{"compound": "PdCuSb2", "space_group": "P-3m1, no. 164", "method": "PET-OMAD-S (machine-learned potential)", "lowest q = 0 optical phonon frequency ν_opt (minus sign if imaginary) [cm-1]": 95.82, "average linear CTE at 300 K [ppm/K]": 14.18, "in-plane (⊥ c) coefficient of linear thermal expansion at 300 K [ppm/K]": 17.76, "c-axis coefficient of thermal expansion (CTE) at 300 K [ppm/K]": 7.013, "mean Gruneisen parameter ⟨γ⟩ (300 K)": 1.991, "heat capacity at 300 K under constant pressure [J/(mol K)]": 99.28}
{"compound": "CaCuAs", "space_group": "P63/mmc, no. 194", "method": "PET-OMAD-S (machine-learned potential)", "lowest q = 0 optical phonon frequency ν_opt (minus sign if imaginary) [cm-1]": 78.32, "average linear CTE at 300 K [ppm/K]": 13.04, "mean Gruneisen parameter ⟨γ⟩ (300 K)": 1.198, "heat capacity at 300 K under constant pressure [J/(mol K)]": 72.12, "S(298.15 K) [J/(mol K)]": 104.43}
{"compound": "MoRu", "space_group": "Pmma", "method": "PET-OMAD-S (machine-learned potential)", "lowest q = 0 optical phonon frequency ν_opt (minus sign if imaginary) [cm-1]": 119.3, "average linear CTE at 300 K [ppm/K]": 8.399, "mean Gruneisen parameter ⟨γ⟩ (300 K)": 2.630, "heat capacity at 300 K under constant pressure [J/(mol K)]": 48.10, "S(298.15 K) [J/(mol K)]": 64.64}
{"compound": "Ta2Si", "space_group": "I4/mcm, no. 140", "experiment": "standard entropy = 105.5 J/(mol K) (298 K)", "method": "r2SCAN meta-GGA", "lowest q = 0 optical phonon frequency ν_opt (minus sign if imaginary) [cm-1]": 108.7, "average linear CTE at 300 K [ppm/K]": 5.530, "mean Gruneisen parameter ⟨γ⟩ (300 K)": 1.621, "heat capacity at 300 K under constant pressure [J/(mol K)]": 68.46, "S(298.15 K) [J/(mol K)]": 88.44}
{"compound": "MgCdSi2P4", "space_group": "I-4, no. 82", "method": "DFT (PBEsol)", "lowest q = 0 optical phonon frequency ν_opt (minus sign if imaginary) [cm-1]": 82.64, "average linear CTE at 300 K [ppm/K]": 3.384, "mean Gruneisen parameter ⟨γ⟩ (300 K)": 0.479, "heat capacity at 300 K under constant pressure [J/(mol K)]": 168.80, "S(298.15 K) [J/(mol K)]": 197.04}
{"compound": "Sc2Se2Te", "space_group": "Immm", "method": "r2SCAN meta-GGA", "lowest q = 0 optical phonon frequency ν_opt (minus sign if imaginary) [cm-1]": 52.98, "average linear CTE at 300 K [ppm/K]": 11.04, "mean Gruneisen parameter ⟨γ⟩ (300 K)": 1.025, "heat capacity at 300 K under constant pressure [J/(mol K)]": 119.70, "S(298.15 K) [J/(mol K)]": 184.60}
{"compound": "BaMgPF", "space_group": "P4/nmm, no. 129", "method": "DFT (PBEsol)", "lowest q = 0 optical phonon frequency ν_opt (minus sign if imaginary) [cm-1]": 79.38, "average linear CTE at 300 K [ppm/K]": 14.96, "mean Gruneisen parameter ⟨γ⟩ (300 K)": 1.306, "heat capacity at 300 K under constant pressure [J/(mol K)]": 93.00, "S(298.15 K) [J/(mol K)]": 120.12}
{"compound": "Ru2CuAl", "space_group": "P4/mmm", "method": "PET-OMAD-S (machine-learned potential)", "lowest q = 0 optical phonon frequency ν_opt (minus sign if imaginary) [cm-1]": 47.49, "average linear CTE at 300 K [ppm/K]": 9.883, "mean Gruneisen parameter ⟨γ⟩ (300 K)": 2.170, "heat capacity at 300 K under constant pressure [J/(mol K)]": 92.52, "S(298.15 K) [J/(mol K)]": 115.00}
{"compound": "ZrS2", "space_group": "P21/m, no. 11", "experiment": "ZrS2 (P-3m1): linear thermal expansion coefficient = 11.7 10⁻⁶/K (300 to 1273 K), heat capacity = 68.8 J/(mol K) (298 K), standard entropy = 18.7 cal/(mol K) (298 K)", "method": "PET-OMAD-S (machine-learned potential)", "lowest q = 0 optical phonon frequency ν_opt (minus sign if imaginary) [cm-1]": 103.0, "average linear CTE at 300 K [ppm/K]": 9.938, "mean Gruneisen parameter ⟨γ⟩ (300 K)": 1.206, "heat capacity at 300 K under constant pressure [J/(mol K)]": 67.98, "S(298.15 K) [J/(mol K)]": 80.25}
{"compound": "AgGa3As2Te2", "space_group": "P-4m2, no. 115", "method": "r2SCAN meta-GGA", "lowest q = 0 optical phonon frequency ν_opt (minus sign if imaginary) [cm-1]": 29.22, "average linear CTE at 300 K [ppm/K]": 7.353, "mean Gruneisen parameter ⟨γ⟩ (300 K)": 0.854, "heat capacity at 300 K under constant pressure [J/(mol K)]": 190.88, "S(298.15 K) [J/(mol K)]": 308.08}
{"compound": "CoPdSi", "space_group": "F-43m", "method": "DFT (PBEsol)", "lowest q = 0 optical phonon frequency ν_opt (minus sign if imaginary) [cm-1]": 247.1, "average linear CTE at 300 K [ppm/K]": 7.930, "mean Gruneisen parameter ⟨γ⟩ (300 K)": 1.675, "heat capacity at 300 K under constant pressure [J/(mol K)]": 67.98, "S(298.15 K) [J/(mol K)]": 78.00}
{"compound": "BaAg2Te2", "space_group": "I4/mmm, no. 139", "method": "PET-OMAD-S (machine-learned potential)", "lowest q = 0 optical phonon frequency ν_opt (minus sign if imaginary) [cm-1]": 54.24, "average linear CTE at 300 K [ppm/K]": 30.55, "in-plane (⊥ c) coefficient of linear thermal expansion at 300 K [ppm/K]": 41.98, "c-axis coefficient of thermal expansion (CTE) at 300 K [ppm/K]": 7.701, "mean Gruneisen parameter ⟨γ⟩ (300 K)": 2.779, "heat capacity at 300 K under constant pressure [J/(mol K)]": 132.35}
{"compound": "Ag3Cu", "space_group": "P4/mmm", "method": "r2SCAN meta-GGA", "lowest q = 0 optical phonon frequency ν_opt (minus sign if imaginary) [cm-1]": 81.76, "average linear CTE at 300 K [ppm/K]": 19.15, "mean Gruneisen parameter ⟨γ⟩ (300 K)": 2.549, "heat capacity at 300 K under constant pressure [J/(mol K)]": 101.84, "S(298.15 K) [J/(mol K)]": 165.08}
{"compound": "Cu2HgSiS4", "space_group": "I-42m, no. 121", "method": "r2SCAN meta-GGA", "lowest q = 0 optical phonon frequency ν_opt (minus sign if imaginary) [cm-1]": 44.62, "average linear CTE at 300 K [ppm/K]": 9.454, "mean Gruneisen parameter ⟨γ⟩ (300 K)": 1.194, "heat capacity at 300 K under constant pressure [J/(mol K)]": 179.28, "S(298.15 K) [J/(mol K)]": 255.20}
{"compound": "Ta2O5", "space_group": "C2/m, no. 12", "experiment": "Ta2O5 (phase not stated): heat capacity = 135.1 J/(mol K) (298 K), standard entropy = 34.2 cal/(mol K) (298 K); Ta2O5 (β (orthorhombic)): linear thermal expansion coefficient = 3.6 10⁻⁶/K (296 K)", "method": "DFT (PBEsol)", "lowest q = 0 optical phonon frequency ν_opt (minus sign if imaginary) [cm-1]": 95.15, "average linear CTE at 300 K [ppm/K]": -5.811, "mean Gruneisen parameter ⟨γ⟩ (300 K)": -0.201, "heat capacity at 300 K under constant pressure [J/(mol K)]": 131.53, "S(298.15 K) [J/(mol K)]": 161.14}
{"compound": "YN", "space_group": "P63/mmc, no. 194", "experiment": "YN (Fm-3m): heat capacity = 39.3 J/(mol K) (298 K)", "method": "DFT (PBEsol)", "lowest q = 0 optical phonon frequency ν_opt (minus sign if imaginary) [cm-1]": 119.5, "average linear CTE at 300 K [ppm/K]": 6.184, "in-plane (⊥ c) coefficient of linear thermal expansion at 300 K [ppm/K]": 4.626, "c-axis coefficient of thermal expansion (CTE) at 300 K [ppm/K]": 9.298, "mean Gruneisen parameter ⟨γ⟩ (300 K)": 1.270, "heat capacity at 300 K under constant pressure [J/(mol K)]": 41.02}
{"compound": "Ba2GaSbO6", "space_group": "Fm-3m, no. 225", "method": "r2SCAN meta-GGA", "lowest q = 0 optical phonon frequency ν_opt (minus sign if imaginary) [cm-1]": 134.5, "average linear CTE at 300 K [ppm/K]": 10.00, "mean Gruneisen parameter ⟨γ⟩ (300 K)": 1.860, "heat capacity at 300 K under constant pressure [J/(mol K)]": 207.5, "S(298.15 K) [J/(mol K)]": 220.0}
{"compound": "Ge2Sn3", "space_group": "Imma", "method": "r2SCAN meta-GGA", "lowest q = 0 optical phonon frequency ν_opt (minus sign if imaginary) [cm-1]": 35.35, "average linear CTE at 300 K [ppm/K]": 5.482, "mean Gruneisen parameter ⟨γ⟩ (300 K)": 0.639, "heat capacity at 300 K under constant pressure [J/(mol K)]": 119.55, "S(298.15 K) [J/(mol K)]": 197.75}
{"compound": "In6PAs4Sb", "space_group": "Pmm2, no. 25", "method": "DFT (PBEsol)", "lowest q = 0 optical phonon frequency ν_opt (minus sign if imaginary) [cm-1]": 29.08, "average linear CTE at 300 K [ppm/K]": 3.899, "mean Gruneisen parameter ⟨γ⟩ (300 K)": 0.467, "heat capacity at 300 K under constant pressure [J/(mol K)]": 284.8, "S(298.15 K) [J/(mol K)]": 478.3}
{"compound": "TaPdSi", "space_group": "Pnma, no. 62", "method": "PET-OMAD-S (machine-learned potential)", "lowest q = 0 optical phonon frequency ν_opt (minus sign if imaginary) [cm-1]": 85.90, "average linear CTE at 300 K [ppm/K]": 10.26, "mean Gruneisen parameter ⟨γ⟩ (300 K)": 2.446, "heat capacity at 300 K under constant pressure [J/(mol K)]": 69.21, "S(298.15 K) [J/(mol K)]": 91.02}
{"compound": "LuCN2F", "space_group": "Cmcm, no. 63", "method": "r2SCAN meta-GGA", "lowest q = 0 optical phonon frequency ν_opt (minus sign if imaginary) [cm-1]": 98.62, "average linear CTE at 300 K [ppm/K]": 11.33, "mean Gruneisen parameter ⟨γ⟩ (300 K)": 1.270, "heat capacity at 300 K under constant pressure [J/(mol K)]": 88.45, "S(298.15 K) [J/(mol K)]": 93.20}
{"compound": "ScYAl2N4", "space_group": "P2/m, no. 10", "method": "DFT (PBEsol)", "lowest q = 0 optical phonon frequency ν_opt (minus sign if imaginary) [cm-1]": 120.9, "average linear CTE at 300 K [ppm/K]": 8.944, "mean Gruneisen parameter ⟨γ⟩ (300 K)": 1.955, "heat capacity at 300 K under constant pressure [J/(mol K)]": 151.68, "S(298.15 K) [J/(mol K)]": 124.88}
{"compound": "Zr2N", "space_group": "R-3m", "method": "PET-OMAD-S (machine-learned potential)", "lowest q = 0 optical phonon frequency ν_opt (minus sign if imaginary) [cm-1]": 163.9, "average linear CTE at 300 K [ppm/K]": 4.392, "mean Gruneisen parameter ⟨γ⟩ (300 K)": 0.845, "heat capacity at 300 K under constant pressure [J/(mol K)]": 63.03, "S(298.15 K) [J/(mol K)]": 71.25}
{"compound": "PtBiS", "space_group": "P213, no. 198", "method": "r2SCAN meta-GGA", "lowest q = 0 optical phonon frequency ν_opt (minus sign if imaginary) [cm-1]": 58.80, "average linear CTE at 300 K [ppm/K]": 9.266, "mean Gruneisen parameter ⟨γ⟩ (300 K)": 1.559, "heat capacity at 300 K under constant pressure [J/(mol K)]": 73.32, "S(298.15 K) [J/(mol K)]": 117.87}